Calculated properties

crystal, symmetry, method, result
rhombohedral B4BiO12Sc3, R32, HSE06, calculated minimum direct energy gap 5.37 eV; calculated SOC-corrected band gap 4.14 eV; calculated smallest direct gap including spin–orbit coupling (SOC) 4.18 eV
Eu6NpO12, R-3, HSE06, calculated minimum direct energy gap 3.27 eV
orthorhombic Ba2MnTe3, Pnma, HSE06, calculated minimum direct energy gap 2.03 eV; calculated SOC-corrected band gap 1.90 eV
monoclinic Cs2Gd2Sb2Se9, C2/m, HSE06, calculated minimum direct energy gap 1.70 eV
rhombohedral GeNb2O6, R3, HSE06, calculated minimum direct energy gap 3.10 eV; calculated SOC-corrected band gap 3.02 eV
YCF7, P21, r2SCAN+rVV10, calculated minimum direct energy gap 8.12 eV
monoclinic Ag3Sc2Se6Y, C2/m, HSE06, calculated minimum direct energy gap 2.32 eV; calculated SOC-corrected band gap 1.98 eV
monoclinic Cr2O5P, C2/c, HSE06, calculated minimum direct energy gap 2.62 eV